DFT results

BaTi₄O₉ (Pmmn, orthorhombic) / r2SCAN+rVV10 / cell volume (Z = 2) 345.8 Å³
chalcopyrite CuGaTe₂ (I-42d, tetragonal) / DFT (PBEsol) / conventional cell volume 428.1 Å³ / number of atoms in the cell 16 / volume per atom 26.76 Å³